Calculated properties

Compound	Symmetry	Functional	Result
monoclinic PuRbGeS3	P2_1/m, No. 11	r2SCAN+rVV10 shifted to the HSE06 gap	refractive index at 589 nm (at 26° from c) 2.30; refractive index at 589 nm (at 43° from a) 2.58; refractive index at 589 nm (along b) 3.13
Cs2ReI2Cl4	I4/mmm	r2SCAN+rVV10 shifted to the HSE06 gap	refractive index at 589 nm (across c) 2.00; refractive index at 589 nm (along c) 2.26
orthorhombic MgSr3Br8	C222, No. 21	r2SCAN+rVV10 shifted to the HSE06 gap	refractive index at 589 nm (along a) 1.72; refractive index at 589 nm (along b) 1.73; refractive index at 589 nm (along c) 1.74
calcite-type AlBO3	R-3c	r2SCAN shifted to the HSE06 gap	refractive index at 589 nm (across c) 1.74; refractive index at 589 nm (along c) 1.67
trigonal MgBiNaBr6	P-31c, No. 163	r2SCAN shifted to the HSE06 gap + spin-orbit coupling	refractive index at 589 nm (across c) 2.22; refractive index at 589 nm (along c) 2.14
rhombohedral PrSI	R-3m, No. 166	r2SCAN+rVV10 shifted to the HSE06 gap	refractive index at 589 nm (across c) 2.37; refractive index at 589 nm (along c) 2.30
trigonal bismuth chloride	P-31m, No. 162	r2SCAN+rVV10 shifted to the HSE06 gap	refractive index at 589 nm (across c) 2.17; refractive index at 589 nm (along c) 2.10
monoclinic Mn4Ca4O11	P2_1, No. 4	r2SCAN+U shifted to the HSE06 gap	refractive index at 589 nm (along a) 2.54; refractive index at 589 nm (along c) 2.61; refractive index at 589 nm (along b) 2.65
orthorhombic Al3EuSrO7	Cmm2, No. 35	r2SCAN shifted to the HSE06 gap	refractive index at 589 nm (along a) 1.78; refractive index at 589 nm (along b) 1.72; refractive index at 589 nm (along c) 1.73
trigonal Nb3ICl7	P3m1, No. 156	r2SCAN+rVV10 shifted to the HSE06 gap	refractive index at 589 nm (across c) 2.27; refractive index at 589 nm (along c) 2.17
rhombohedral W3ThK2O12	R-3m, No. 166	r2SCAN shifted to the HSE06 gap + spin-orbit coupling	refractive index at 589 nm (across c) 2.15; refractive index at 589 nm (along c) 2.18
K2NiCl4	I4/mmm	r2SCAN+U+rVV10 shifted to the HSE06 gap	refractive index at 589 nm (across c) 1.77; refractive index at 589 nm (along c) 1.73